First-principles data

| formula | space group | method | shear modulus [GPa] | modulus of elasticity in tension [GPa] |
|---|---|---|---|---|
| Heusler ScPd2Sn | - | r2SCAN meta-GGA | 38 | 105 |
| hafnium vanadium oxide (HfVO4) | P2/c | r2SCAN meta-GGA | 103 | 271 |